First-principles data

[r²SCAN] Y3Ni7Cu2 (R-3m): plasma frequency = 2.66 eV, Fermi-surface rms average of vF = 2.43 ×10⁵ m/s, bulk resistivity × electron mean free path = 18.0 ×10⁻¹⁶ Ω m², ωp,min = 2.61 eV, max. plasma freq. = 2.74 eV, resistivity × MFP along the best axis = 16.8 ×10⁻¹⁶ Ω m²
[r²SCAN] Sr2PdF6 (Cmce): frequency of the highest polar LO mode = 568 cm-1
[r²SCAN] Cu2PdSe3 (C2/m): calculated bandgap energy = 0.00 eV
[r2SCAN+rVV10] Fd-3m TiW(110) [bcc (110)] on top of F-43m ZnSe(110): minimum interfacial distance = 2.55 Å, interfacial dipole energy = 0.42 eV
[r²SCAN] La3Zn4Si4 (Immm): La 5d contribution to N(EF) in states per eV per La atom = 0.73, La 4f contribution to N(EF) in states per eV per La atom = 0.060, Zn 3d contribution to N(EF) in states per eV per Zn atom = 0.010, Si 3p contribution to N(EF) in states per eV per Si atom = 0.13
[r²SCAN] La2NiPt3In2 (P3m1): reflectance at 450 nm = 43 %, reflectance at 550 nm = 47 %, reflectance at 633 nm = 50 %, reflectance at 650 nm = 52 %
[r2SCAN+U] VSb(PO4)2 (P2_1/m): averaged V self-IFC = 312 N/m, averaged Sb self-IFC = 230 N/m, averaged P self-IFC = 980 N/m, averaged O self-IFC = 335 N/m
[r2SCAN + SOC] TiTa(PO4)3 (R3c), positive charge carriers (holes) (remark: The holes are so heavy that they may hop rather than move in bands, which the calculation assumes): Seebeck coefficient (1e+18 cm⁻³ doping, 300 K) = 717 μV K⁻¹, Seebeck coefficient (1e+19 cm⁻³ doping, 300 K) = 519 μV K⁻¹, Seebeck coefficient (1e+20 cm⁻³ doping, 300 K) = 324 μV K⁻¹, Seebeck coefficient (1e+21 cm⁻³ doping, 300 K) = 140 μV K⁻¹
[r²SCAN] SrNbO3 (I4/mcm): formation energy = -3.09 eV/atom
[r²SCAN] Sr2Fe2P2N (C2/m): ratio of bulk to shear moduli (K/G) = 1.50, P-wave velocity VP = 5.28 km s⁻¹, vt = 3.13 km s⁻¹, Debye-averaged speed of sound = 3.47 km s⁻¹, characteristic Debye temperature Θ = 391 K, minimum lattice thermal conductivity = 0.92 W/m·K
[rVV10] C2H4N2Se2 (P2_1/c): cell volume per atom = 13.5 Å3/atom
[r2SCAN+rVV10 shifted to the HSE06 gap] Ag3NpCl7 (Cm): calculated energy difference ΔE (absorption onset minus band gap) = 0.15 eV, lowest photon energy with direct absorption coefficient α_dir ≥ 10 μm⁻¹ = 4.19 eV, linear absorption coefficient (direct transitions, 589 nm) = 0.00 per μm, theoretical maximum power conversion efficiency of a 0.5 μm thick solar cell from direct absorption = 14.2 %